First-principles data

- MnFeSi2O6 (C2/c), at 300 K: r²SCAN+U a-axis κ_ph within one 100 nm crystallite 2.6 W/(m·K), intragranular κ_lat along the b axis (grain size 100 nm) 2.3 W/(m·K), phonon thermal conductivity in the c direction inside one 100 nm grain 5.6 W/(m·K)
- orthorhombic TiAlYO5 (Pbam), at 300 kelvin: DFT-r2SCAN a-axis κ_ph within one 100 nm crystallite 3.9 W/(m·K), intragranular κ_lat along the b axis (grain size 100 nm) 5.7 W/(m·K), phonon thermal conductivity in the c direction inside one 100 nm grain 5.5 W/(m·K)
- tetragonal RuFeO4 (I4_1md), at 600 kelvin: r²SCAN+U a-axis κ_ph within one 100 nm crystallite 5.0 W/(m·K), intragranular κ_lat along the b axis (grain size 100 nm) 5.0 W/(m·K), phonon thermal conductivity in the c direction inside one 100 nm grain 5.6 W/(m·K)
- Ca2BiO2(AsO4) (Cmc21), at 600 K: DFT-r2SCAN a-axis κ_ph within one 100 nm crystallite 1.0 W/(m·K), intragranular κ_lat along the b axis (grain size 100 nm) 0.72 W/(m·K), phonon thermal conductivity in the c direction inside one 100 nm grain 1.4 W/(m·K)
- tetragonal ScCoSr2PO3 (P4/nmm), at 300 kelvin: DFT-r2SCAN (remark: metallic, and in good metals electrons carry most of the heat; the lattice part leaves out scattering by electrons, so may be too high) a-axis κ_ph within one 100 nm crystallite 2.8 W/(m·K), intragranular κ_lat along the b axis (grain size 100 nm) 2.8 W/(m·K), phonon thermal conductivity in the c direction inside one 100 nm grain 0.97 W/(m·K)
- hexagonal BaI2, at 300 kelvin: r²SCAN+rVV10 a-axis κ_ph within one 100 nm crystallite 0.34 W/(m·K), intragranular κ_lat along the b axis (grain size 100 nm) 0.34 W/(m·K), phonon thermal conductivity in the c direction inside one 100 nm grain 0.44 W/(m·K)
- gamma-VLi3O4, at 600 kelvin: DFT-r2SCAN a-axis κ_ph within one 100 nm crystallite 3.5 W/(m·K), intragranular κ_lat along the b axis (grain size 100 nm) 4.9 W/(m·K), phonon thermal conductivity in the c direction inside one 100 nm grain 4.7 W/(m·K)
- monoclinic Zn2TeS (Cm), at 600 kelvin: DFT-r2SCAN a-axis κ_ph within one 100 nm crystallite 2.5 W/(m·K), intragranular κ_lat along the b axis (grain size 100 nm) 3.1 W/(m·K), phonon thermal conductivity in the c direction inside one 100 nm grain 2.6 W/(m·K)
- monoclinic CaS2C2N2 (C2/c), at 300 kelvin: DFT-r2SCAN intragranular κ_lat along the b axis (grain size 100 nm) 1.4 W/(m·K)
- monoclinic TaSr2Na3O6 (C2/m), at 300 kelvin: DFT-r2SCAN a-axis κ_ph within one 100 nm crystallite 3.6 W/(m·K), intragranular κ_lat along the b axis (grain size 100 nm) 2.9 W/(m·K), phonon thermal conductivity in the c direction inside one 100 nm grain 2.5 W/(m·K)
- trigonal Pd3P2Se6S2 (P-3m1), at 300 kelvin: r²SCAN+rVV10 a-axis κ_ph within one 100 nm crystallite 1.3 W/(m·K), intragranular κ_lat along the b axis (grain size 100 nm) 1.3 W/(m·K), phonon thermal conductivity in the c direction inside one 100 nm grain 0.83 W/(m·K)
- AgCO3 (C2/c), at 300 K: DFT-r2SCAN a-axis κ_ph within one 100 nm crystallite 2.4 W/(m·K)
- Ti3GeO8 (C222), at 300 K: DFT-r2SCAN a-axis κ_ph within one 100 nm crystallite 9.1 W/(m·K), intragranular κ_lat along the b axis (grain size 100 nm) 4.7 W/(m·K), phonon thermal conductivity in the c direction inside one 100 nm grain 8.9 W/(m·K)
- BaMgVF6 (P-31c), at 300 K: r²SCAN+U a-axis κ_ph within one 100 nm crystallite 1.8 W/(m·K), intragranular κ_lat along the b axis (grain size 100 nm) 1.8 W/(m·K), phonon thermal conductivity in the c direction inside one 100 nm grain 1.5 W/(m·K)
- orthorhombic ZnBaTe2O7 (Ama2), at 600 kelvin: DFT-r2SCAN a-axis κ_ph within one 100 nm crystallite 2.3 W/(m·K), intragranular κ_lat along the b axis (grain size 100 nm) 0.83 W/(m·K), phonon thermal conductivity in the c direction inside one 100 nm grain 1.7 W/(m·K)
- monoclinic Ga4MnZnS8 (C2), at 300 kelvin: DFT-r2SCAN a-axis κ_ph within one 100 nm crystallite 4.3 W/(m·K), intragranular κ_lat along the b axis (grain size 100 nm) 6.1 W/(m·K), phonon thermal conductivity in the c direction inside one 100 nm grain 3.9 W/(m·K)
- Co2TeO3 (C2/c), at 600 K: r²SCAN+U a-axis κ_ph within one 100 nm crystallite 3.1 W/(m·K), intragranular κ_lat along the b axis (grain size 100 nm) 1.1 W/(m·K), phonon thermal conductivity in the c direction inside one 100 nm grain 2.0 W/(m·K)
- monoclinic In2ZnSe2S2 (C2), at 600 kelvin: r²SCAN+rVV10 a-axis κ_ph within one 100 nm crystallite 2.0 W/(m·K), intragranular κ_lat along the b axis (grain size 100 nm) 1.8 W/(m·K), phonon thermal conductivity in the c direction inside one 100 nm grain 1.8 W/(m·K)
- orthorhombic MnSiN2 (Pna2_1), at 300 kelvin: DFT-r2SCAN a-axis κ_ph within one 100 nm crystallite 11 W/(m·K), intragranular κ_lat along the b axis (grain size 100 nm) 12 W/(m·K), phonon thermal conductivity in the c direction inside one 100 nm grain 11 W/(m·K)
- orthorhombic Al5Sb3Te3 (Pmm2), at 600 kelvin: r²SCAN+rVV10 a-axis κ_ph within one 100 nm crystallite 4.0 W/(m·K), intragranular κ_lat along the b axis (grain size 100 nm) 1.6 W/(m·K), phonon thermal conductivity in the c direction inside one 100 nm grain 2.0 W/(m·K)
- orthorhombic Sr2BaS3 (Immm), at 300 kelvin: r²SCAN+rVV10 a-axis κ_ph within one 100 nm crystallite 3.9 W/(m·K), intragranular κ_lat along the b axis (grain size 100 nm) 3.7 W/(m·K), phonon thermal conductivity in the c direction inside one 100 nm grain 3.0 W/(m·K)
- MgCrF4 (C2/c), at 600 K: r²SCAN+U a-axis κ_ph within one 100 nm crystallite 2.8 W/(m·K), intragranular κ_lat along the b axis (grain size 100 nm) 1.2 W/(m·K), phonon thermal conductivity in the c direction inside one 100 nm grain 2.8 W/(m·K)
- TmCoO3 (Pnma), at 600 K: r²SCAN+U a-axis κ_ph within one 100 nm crystallite 4.0 W/(m·K), intragranular κ_lat along the b axis (grain size 100 nm) 3.8 W/(m·K), phonon thermal conductivity in the c direction inside one 100 nm grain 3.4 W/(m·K)
- triclinic SrZnMnP2O8 (P-1), at 600 kelvin: r²SCAN+U a-axis κ_ph within one 100 nm crystallite 1.4 W/(m·K), intragranular κ_lat along the b axis (grain size 100 nm) 1.2 W/(m·K), phonon thermal conductivity in the c direction inside one 100 nm grain 1.2 W/(m·K)